Ca2PdO4 (Pbam), at 600 K by r²SCAN → cubic anharmonic force as a percentage of the harmonic force at classical thermal displacements 22, 4ph percentage of the scattering rate of heat-carrying modes 13, percentage contribution of tunneling to thermal conductivity 6
InGaP2 (Pmc21) by GGA-PBEsol → lowest zone-center optical phonon frequency (negative if imaginary) 52.34 cm^-1, mean phonon thermal conductivity κph at a temperature of 300 K 45.41 W m-1 K-1, mean phonon thermal conductivity κph at 300 K, excluding phonon-isotope scattering 46.70 W m-1 K-1
cubic lithium lead copper fluoride Li4PbCu3F12 (No. 204) by HSE → maximum magnitude of the atomic-sphere moment μ(Cu) 0.81 Bohr magnetons
monoclinic nickel manganese oxide Ni2Mn3O8 (No. 12) by HSE → maximum magnitude of the atomic-sphere moment μ(Mn) 2.61 Bohr magnetons, maximum magnitude of the atomic-sphere moment μ(Ni) 1.67 Bohr magnetons
orthorhombic cesium manganese niobium selenide Cs2MnNbSe4 (No. 70) by r2SCAN+rVV10 → electric field gradient Vzz at Se 2.05 ×10²¹ V/m², EFG asymmetry parameter η at the Se site 0.33
trigonal barium gallium tin hydride BaGaSnH (No. 156), 300 K by r²SCAN → cutoff frequency for 50% of the phonon heat transport 60 cm^-1, cutoff frequency for 90% of the phonon heat transport 94 cm^-1
Mg4W3Mo2N10H2 (P63/mmc), (0001) surface by r2SCAN+rVV10 → surface electron affinity χ from a semilocal functional 0.79 eV
orthorhombic AlInSbBi (No. 25), (010) in-plane biaxial strain of -1.6% by GGA-PBEsol (remark: without LO-TO splitting) → highest-frequency Γ mode without LO–TO splitting 297 cm^-1
C2H5N2Cl (Cmc21) by r2SCAN+rVV10 → electron m* (∥ b) 1.5 m0, effective electron mass in the c direction 5.3 m0, me*[100] 5.5 m0
olivine-type Mg2SnS4, S-on-Sn antisite defect (SSn) by r2SCAN with HSE06 band edges → zero-phonon line (ZPL) for electron capture at q = +2 1.69 eV, Franck-Condon shift dFC for capture of an electron by a center of charge +2 1.11 eV
monoclinic Cu3PSe3S (No. 8), (010) surface plane, top layer CuSe, then CuSe, from the bulk band edges by r²SCAN → surface electron affinity 5.11 eV
BaSnF6 (R-3), (11-20) surface, against: Si by HSE06, as a correction to r2SCAN+rVV10 → surface HSE06 ionization potential 11.12 eV, E_vac − EC (HSE06) 3.28 eV
hexagonal CoNi3 intermetallic (No. 187) by GGA-PBEsol → formation energy per atom 0.01 eV per atom
orthorhombic Mn4FeGa intermetallic (No. 65) by r²SCAN → net magnetization 0.00 μ_B/atom
hexagonal SrLa2Cu3Ag3 intermetallic (No. 189), uniaxial strain ε = -1.6% along [11-20] by r²SCAN → length of lattice vector a 7.880 Å, lattice parameter c 3.944 Å, crystallographic density Dx 6.981 g cm⁻³, mean nearest-neighbor separation 2.794 Å, d_min(La–first shell) 3.204 Å, first-shell La bond distance (max.) 3.295 Å
KYbS2 (R-3m), at 300 K by r²SCAN → median speed of heat-carrying phonons along the lowest-κ direction 1.6 km/s, median relaxation time τ of the heat carriers in the most thermally resistive direction 34 ps
NiCu3 (Cmmm) by r²SCAN → CIE L* 85, CIELAB a* 1, CIE b* 4, C* 4
orthorhombic scandium zinc nitride Sc2ZnN (No. 63), (001) surface plane, d_slab = 4.4 Å by r²SCAN → mean nearest-neighbor separation 2.277 Å, z_max − z_min of the slab's atomic positions 2.228 Å, smallest interatomic separation 2.172 Å
tetragonal Fr2MoOCl5 (No. 107) by r2SCAN+U+rVV10 → electric field gradient Vzz at O -4.94 ×10²¹ V/m², EFG asymmetry parameter η at the O site 0.00, O quadrupolar coupling constant CQ (absolute value) 3.06 MHz, highest nuclear quadrupole resonance frequency of oxygen 0.918 MHz
orthorhombic indium aluminum selenide InAlSe3 (No. 36) by r2SCAN+rVV10 → electron occupation of the 5s subshell per indium atom 1.0, occupied In 5s band centre relative to the VBM -5.55 eV, electron occupation of the 5p subshell per indium atom 1.6, electron occupation of the 3p subshell per aluminum atom 1.6, electron occupation of the 4p subshell per selenium atom 4.6, occupied Se 4p band centre relative to the VBM -2.02 eV
FeTiF6 (Immm) by r2SCAN+U → electric field gradient Vzz at Fe 20.5 ×10²¹ V/m², EFG asymmetry parameter η at the Fe site 0.05, electric field gradient Vzz at Ti -1.01 ×10²¹ V/m², EFG asymmetry parameter η at the Ti site 0.23, Ti quadrupolar coupling constant CQ (absolute value) 6.05 MHz, highest nuclear quadrupole resonance frequency of titanium 1.29 MHz
LaCu2Al4 (Pnma) by r²SCAN → mean atomic volume 17.8 Å³ per atom
cubic cobalt silicide Co4Si3 (No. 229) by r²SCAN (remark: the magnetic order is undecided) → net magnetization 0.00 μ_B/atom
tetragonal WPd5Cu4 intermetallic (No. 123) by r²SCAN → plasma energy 5.32 eV, root-mean-square Fermi velocity 5.48 ×10⁵ m/s, resistivity–mean free path product (ρλ) 10.5 ×10⁻¹⁶ Ω m², ωp,min 4.28 eV, maximum plasma energy ħω_p 5.78 eV, ρ0λ along the best axis 8.73 ×10⁻¹⁶ Ω m²
trigonal ZrNb3Co8 intermetallic (No. 156) by r²SCAN → logarithmic volume derivative of the magnetic moment 1.36, B 191 GPa
orthorhombic ScZr3 intermetallic (No. 25) by r²SCAN (remark: metallic, and in good metals electrons carry most of the heat) → Wiedemann–Franz estimate of κe at T = 300 K 13 W m-1 K-1, bulk/shear modulus ratio 1.82, speed of longitudinal sound waves 5.12 km/s, shear sound velocity 2.89 km/s, mean sound velocity vm 3.21 km/s, Debye temperature 333 K, κ_min 0.74 W m-1 K-1
tetragonal Zn2SnGeP4 (No. 82) by r²SCAN → centre of the most intense infrared absorption band 339 cm^-1, band strength A of the most intense IR absorption 645 km/mol, ΣI_IR 2158 km/mol, frequency of the highest polar LO mode 382 cm^-1
Mn2VTe4 (C2/m) by r²SCAN → electric field gradient Vzz at Mn -0.42 ×10²¹ V/m², EFG asymmetry parameter η at the Mn site 0.74, Mn quadrupolar coupling constant CQ (absolute value) 3.31 MHz, highest nuclear quadrupole resonance frequency of manganese 0.915 MHz, electric field gradient Vzz at V 1.26 ×10²¹ V/m², EFG asymmetry parameter η at the V site 0.55
monoclinic manganese tungsten nitride Mn7W2N9 (No. 5) by r²SCAN → bulk elastic modulus 128 GPa
monoclinic tin oxide Sn3O4 (No. 14), vacancy on the Sn sublattice (VSn), 4e site at (0.33, 0.0, 0.71), most favorable growth conditions for the defect by r2SCAN+rVV10 with HSE06 band edges (remark: further charges may be stable) → defect formation energy at the valence band maximum (q = -2) 6.16 eV
Ni2CuIn (Pmmn) by r²SCAN → plasma energy 5.46 eV, root-mean-square Fermi velocity 5.79 ×10⁵ m/s, resistivity–mean free path product (ρλ) 9.86 ×10⁻¹⁶ Ω m², ωp,min 4.83 eV, maximum plasma energy ħω_p 5.89 eV, ρ0λ along the best axis 8.14 ×10⁻¹⁶ Ω m²
orthorhombic strontium aluminum arsenide Sr3Al2As4 (No. 58) by r2SCAN+rVV10 → energy above the hull (EAH) 23 meV per atom, cohesive energy Ec 3.99 eV per atom, crystallographic density Dx 4.23 g cm⁻³; vs experiment: Sr3Al2As4 (monoclinic, C2/c): density 4.259 g/cm³ (200 K, from X-ray cell)